Calculated properties

Na3PrPm2S6 in C2/m by DFT-r2SCAN → enthalpy of formation -2.08 eV per atom
RbSmTe2 in R-3m, No. 166 by r2SCAN+rVV10 → enthalpy of formation -1.67 eV per atom
Sn5Si3 in P-43m, No. 215 by DFT-PBEsol → bulk modulus 55 GPa
ZnInAlO4 in Cmcm, Zn on In's site by r2SCAN with HSE06 band edges (remark: further charges may be stable) → emission FWHM at room temperature for electron capture in charge state 0 0.67 eV